Compound & Method & Remark & Result \\
\hline
Tm/InAs(110) & r2SCAN with HSE06 band edges & this method failed a lab check: a barrier's change between two contacts on one III–V crystal; this method failed a lab check: a barrier's change between two nitrides or other such compounds on Si or Ge; 4f levels left out & Schottky barrier Φ$_n$ -0.462 eV; Schottky barrier Φ$_p$ 0.711 eV \\
Ga(001) deposited on Ge$_2$Sb$_2$Te$_5$(0001) & r2SCAN+rVV10 with HSE06 band edges & this method failed a lab check: a barrier's change between two metals on one substrate & Schottky barrier Φ$_n$ -0.10 eV; Schottky barrier Φ$_p$ 0.44 eV \\
Cu(001)/Si$_2$N$_2$O(010) interface & r2SCAN+rVV10 with HSE06 band edges & - & Schottky barrier Φ$_n$ 4.35 eV \\
TiN(100) deposited on RbLuSe$_2$(10$\bar{1}$4) & r2SCAN+rVV10 with HSE06 band edges & this method failed a lab check: a barrier's change between two metals on one substrate & Schottky barrier Φ$_n$ 0.79 eV; Schottky barrier Φ$_p$ 1.87 eV \\
monolayer GaTe/Ir(111) & r2SCAN+rVV10 with HSE06 band edges & this method failed a lab check: a barrier's change between two contacts, against spectra & Schottky barrier Φ$_n$ 0.818 eV; Schottky barrier Φ$_p$ 1.304 eV \\
TiCr$_2$/diamond(001) & r2SCAN with HSE06 band edges & this method failed its lab check & Schottky barrier Φ$_n$ 3.52 eV; Schottky barrier Φ$_p$ 1.78 eV \\
Zr$_5$Al$_3$C(10$\bar{1}$0) deposited on SrBi$_2$Ta$_2$O$_9$(100) & r2SCAN+rVV10 with HSE06 band edges & this method failed a lab check: a barrier's change between two metals on one substrate & Schottky barrier Φ$_n$ 1.05 eV; Schottky barrier Φ$_p$ 2.69 eV \\
TaN(10$\bar{1}$0) (P$\bar{6}$m2) deposited on Nd$_2$O$_2$Se(0001) & r2SCAN+rVV10 with HSE06 band edges & this method failed a lab check: a barrier's change between two metals on one substrate; 4f levels left out & Schottky barrier Φ$_n$ 1.32 eV; Schottky barrier Φ$_p$ 1.67 eV \\
Ti$_5$Si$_3$/Si(110), with Be segregation & r2SCAN with HSE06 band edges & this method failed its lab check & Schottky barrier Φ$_n$ 0.73 eV; Schottky barrier Φ$_p$ 0.39 eV \\
Sb(0001)/Li$_3$PO$_4$(010) interface & r2SCAN+rVV10 with HSE06 band edges & - & Schottky barrier Φ$_n$ 4.97 eV \\
W/CdSe(10$\bar{1}$0) & r2SCAN with HSE06 band edges & this method failed a lab check: a barrier's change between two contacts on one III–V crystal; this method failed a lab check: a barrier's change between two nitrides or other such compounds on Si or Ge & Schottky barrier Φ$_n$ -0.35 eV; Schottky barrier Φ$_p$ 1.77 eV \\
Nb$_3$Ge(111) deposited on Xe(111) & r2SCAN+rVV10 with HSE06 band edges & this method failed a lab check: a barrier's change between two metals on one substrate & Schottky barrier Φ$_n$ 1.31 eV; Schottky barrier Φ$_p$ 5.66 eV \\
Zr(0001)/LaScO$_3$(100) interface & r2SCAN+rVV10 with HSE06 band edges & - & Schottky barrier Φ$_n$ 1.44 eV \\
Cmcm BaPd(010) on P42/mnm GeO2(100) & r2SCAN+rVV10 with HSE06 band edges & this method failed a lab check: a barrier's change between two metals on one substrate & Schottky barrier Φ$_n$ -0.440 eV; Schottky barrier Φ$_p$ 4.19 eV \\
ErS/Si(001) & r2SCAN with HSE06 band edges & this method failed its lab check; 4f levels left out & Schottky barrier Φ$_n$ 0.72 eV; Schottky barrier Φ$_p$ 0.39 eV \\
Cu$_3$Al(100) deposited on CaF$_2$(111) & r2SCAN+rVV10 with HSE06 band edges & this method failed a lab check: a barrier's change between two metals on one substrate & Schottky barrier Φ$_n$ 3.29 eV; Schottky barrier Φ$_p$ 6.20 eV \\
Pm-3m TmTl(100) on Pmna PdP2O6(210) & r2SCAN+rVV10 with HSE06 band edges & this method failed a lab check: a barrier's change between two metals on one substrate; 4f levels left out & Schottky barrier Φ$_n$ 0.522 eV; Schottky barrier Φ$_p$ 3.43 eV \\
As(0001) deposited on CdAs$_2$O$_6$(10$\bar{1}$1) & r2SCAN+rVV10 with HSE06 band edges & this method failed a lab check: a barrier's change between two metals on one substrate & Schottky barrier Φ$_n$ 0.40 eV; Schottky barrier Φ$_p$ 3.82 eV \\
Sb/Ge(110) & r2SCAN with HSE06 band edges & - & Schottky barrier Φ$_n$ 0.509 eV; Schottky barrier Φ$_p$ 0.144 eV \\
NiSi$_2$(111) deposited on HfS$_2$(0001) & r2SCAN+rVV10 with HSE06 band edges & this method failed a lab check: a barrier's change between two metals on one substrate & Schottky barrier Φ$_n$ 0.209 eV; Schottky barrier Φ$_p$ 1.64 eV \\
ZrIr$_3$(110) deposited on BP(110) & r2SCAN+rVV10 with HSE06 band edges & this method failed a lab check: a barrier's change between two metals on one substrate & Schottky barrier Φ$_n$ 1.33 eV; Schottky barrier Φ$_p$ 0.62 eV \\
YC$_2$/c-BN(001) & r2SCAN with HSE06 band edges & this method failed its lab check & Schottky barrier Φ$_n$ 2.96 eV; Schottky barrier Φ$_p$ 2.82 eV \\
AuSn(10$\bar{1}$1) deposited on Sr$_4$P$_2$O(001) & r2SCAN+rVV10 with HSE06 band edges & this method failed a lab check: a barrier's change between two metals on one substrate & Schottky barrier Φ$_n$ 0.764 eV; Schottky barrier Φ$_p$ 1.14 eV \\
YB$_{12}$/6H-SiC(0001) & r2SCAN with HSE06 band edges & this method failed its lab check & Schottky barrier Φ$_n$ 2.22 eV; Schottky barrier Φ$_p$ 0.69 eV \\